crystal, space group, method, result
Y3GaS6, Cmc21, r²SCAN, isochoric heat capacity (50 K) 53 J/(mol K); isochoric heat capacity (100 K) 132 J/(mol K); isochoric heat capacity (200 K) 205 J/(mol K); isochoric heat capacity (298 K) 227 J/(mol K); isochoric heat capacity (600 K) 244 J/(mol K); isochoric heat capacity (1000 K) 247 J/(mol K)
Y8Ge3AsTe4, R-3m, r2SCAN+rVV10, energy above hull 0.0 meV/atom; cohesive energy 5.29 eV/atom; states at Fermi level 0.17 per eV per atom; unenhanced Sommerfeld coefficient 6.2 mJ/(mol K²); density 5.77 g/cm³; formation energy with spin-orbit coupling -1.531 eV/atom
Sc3Zn2Sn, Cmmm, r²SCAN, energy above hull 91 meV/atom; cohesive energy 3.52 eV/atom; states at Fermi level 0.56 per eV per atom; unenhanced Sommerfeld coefficient 7.86 mJ/(mol K²); density 5.37 g/cm³; formation energy with spin-orbit coupling -0.471 eV/atom
NiAuTe, P4/nmm, PBEsol+DMFT, electronic heat capacity coefficient γ 4.458 mJ/(mol K²)